Calculated properties

| formula | space group | case | method | remark | result |
|---|---|---|---|---|---|
| AlTi₂ (10-10) surface | P6₃/mmc | film 11.7 angstroms in thickness | r2SCAN+rVV10 | - | electronic density of states near the Fermi level (within about 0.2 eV) 1.312 states/eV per atom |
| HfAl₂BaO₆ | P4/mmm | - | HSE06@PBE | - | computed VBM–CBM gap 3.85 eV |
| Zr₂MnN₃ | Immm | - | DFT-r2SCAN | - | net magnetic moment μ 0.00 μB per atom |
| HgCu₂GeTe₂Se₂ | C2 | electron carriers | HSE06+SOC | - | maximum PF/τ at 300 K with a Seebeck coefficient of at least 100 μV/K in magnitude 3.1 ×10¹⁰ W/(m K² s) |
| SnAgPt₂ | Fm-3m | Mössbauer signal from 119Sn nuclei | DFT-r2SCAN | - | Sn Mössbauer shift δ (w.r.t. CaSnO₃ or SnO₂) 1.24 mm/s; QS(Sn) 0.00 mm/s |
| Ta₃Sr₂Ba₅O₁₅ | I4 | - | DFT-r2SCAN | - | 5d-projected local density of states at the Fermi level per eV per barium atom 0.030; 4d-projected local density of states at the Fermi level per eV per strontium atom 0.034; 5d-projected local density of states at the Fermi level per eV per tantalum atom 0.010; 2p-projected local density of states at the Fermi level per eV per oxygen atom 0.57 |
| Au₂NiF₈ | P2₁/c | - | r2SCAN+U | - | compression modulus 27 GPa |
| InGaP₂(100) [zincblende (110)] on top of GaP(110) | - | - | DFT-HSE06 | not checked against measurements | hole barrier from InGaP₂ into GaP 0.23 eV; electron barrier from GaP into InGaP₂ -0.20 eV |
| Li2BiIO6 | R-3 | - | DFT-r2SCAN | - | electron effective mass 0.77 m₀ |
| Rb₂Se₃ | Cmc2₁ | - | r2SCAN and r2SCAN+rVV10 | - | highest linear electro-optical (Pockels) coefficient 38.7 pm/V; maximum electro-optic figure of merit n³r 535 pm/V; largest electro-optic n³r normalised to the permittivity along the field 64.1 pm/V |
| Al₄As₂Se₃ | P4₂/mcm | - | r2SCAN+rVV10 | - | average volume per atom 24.3 Å3/atom |
| AlPt₂HfSr | I-4m2 | - | DFT-r2SCAN | - | C11 129 GPa; C12 93.6 GPa; C13 81.8 GPa; C33 150 GPa; C44 34.6 GPa; C66 49.7 GPa |